Calculated properties

Rb2GeBr6 (Fm-3m) by r2SCAN+rVV10 shifted to the HSE06 gap -> direct absorption at 589 nm 0.00 per μm, efficiency of an ideal solar cell 0.5 μm thick by direct absorption 12.7 %
rhombohedral La₈NTe₃S₃ (R3̄m, #166) by r2SCAN+rVV10 (remark: metallic, and in good metals electrons carry most of the heat) -> bulk over shear modulus 1.86, longitudinal sound speed 4.29 km/s, transverse sound speed 2.40 km/s, mean sound speed 2.67 km/s, Debye temperature 255 K, minimum lattice thermal conductivity 0.52 W/(m K)
Sc3MgN (Cm) by r²SCAN -> plasma frequency 1.85 eV, rms Fermi velocity 1.99 ×10⁵ m/s, resistivity times mean free path 31.2 ×10⁻¹⁶ Ω m², lowest plasma frequency 0.83 eV, highest plasma frequency 2.55 eV, resistivity times mean free path along best axis 17.4 ×10⁻¹⁶ Ω m²
tetragonal Rh₂YGe (I4/mmm, #139) by r²SCAN -> states at the Fermi level 0.27 per eV per atom
monoclinic CrMnO₄ (C2/m, #12) by r2SCAN+U -> electron density of states mass 3.9 m_e, effective density of conduction states at 300 K 1.9e+20 per cm³, distance to the next conduction band of its spin 0.02 eV, hole mass 3.6 m_e, hole density of states mass 4.6 m_e, effective density of valence states at 300 K 2.5e+20 per cm³
trigonal ordered Ge₀.₇₅Si₀.₂₅O₂ (P3₂21, #154), Sb(Ge) defect, site 3a at 0.27 0 2/3 by r2SCAN with HSE06 band edges -> emission width at 300 K (hole capture at charge 0) 0.83 eV
tetragonal ZnBa₅I₄ (I4/m, #87) by r2SCAN+rVV10 -> mean Bader basin volume (Ba) 32.6 Å³, mean Bader basin volume (Zn) 53.0 Å³, mean Bader basin volume (I) 51.1 Å³
monoclinic CaAsS₃ (P2₁/c, #14) by r²SCAN (remark: without LO-TO splitting) -> highest zone-center phonon 451 cm⁻¹